First-principles data

When Zr3GeAs (Cmcm) is calculated with HSE, the elastic Debye temperature is 314.8 K.